DFT results

We ran r²SCAN+D3(BJ) on SnTi4GeAs2Te4 (space group I-42m) (at 1.5 GPa) (remark: without LO-TO splitting) and found that its highest zone-center phonon is 280 cm⁻¹.